Calculated properties

Calculations on La₃NiRh₂InSn₂ [Amm2] with DFT-r2SCAN yield a shear modulus G of 35.7 GPa, an E-modulus of 94.8 GPa, a Poisson's coefficient ν of 0.33, a ρ of 8.40 g/cc, a bulk modulus of elasticity of 91.4 GPa and an AU of 0.17.

Calculations on Cl incorporated on the O sublattice in SrHfO₃ [Pnma] (direct coordinates 0.48 0.25 0.57, Wyckoff symbol 4c) with r²SCAN with HSE06 band edges yield a (+/0) level relative to the valence band maximum of 5.85 eV and a (+/0) level's depth below the conduction band minimum of 0.01 eV.

With EAM (force field), we obtain for WAg₅ [R32] a bulk modulus K of 112 GPa.

With DFT-r2SCAN, we obtain for HfTi [Cmcm] a Ti quadrupolar coupling magnitude of 4.01 MHz and a highest ν_NQR(Ti) of 0.853 MHz.